First-principles data

Q: What does r2SCAN+rVV10 give for Ba$_{6}$Zn$_{6}$ZrS$_{14}$ in I4/mcm, #140 (temp. 600 K)?
A: The phonon thermal conductivity along the a axis is 0.57 W/mK, the b-axis lattice thermal conductivity is 0.57 W/mK and the lattice thermal conductivity along the c axis is 1.0 W/mK.

Task: estimate the DFT-PBEsol result for Cu3PS4 in P-43m (remark: without LO-TO splitting).
Answer: highest phonon wavenumber at q = 0 (without LO–TO splitting) 427 1/cm
In experiments on Cu3PS4 (Pmn21), the highest zone-centre phonon is 539 cm⁻¹ (298 K, A' mode, IR and Raman).

Task: estimate the DFT-r2SCAN result for Sr$_{3}$AuGe$_{3}$ in C2/m, #12.
Answer: Sr-4d N(E$_{F}$) per eV per Sr atom 0.27, Au-5d N(E$_{F}$) per eV per Au atom 0.089, Ge-4s N(E$_{F}$) per eV per Ge atom 0.009 and Ge-4p N(E$_{F}$) per eV per Ge atom 0.34

Task: estimate the SevenNet-0 (machine-learned potential) result for Sn3SeSTe in #15.
Answer: enthalpy of formation -0.37 eV per atom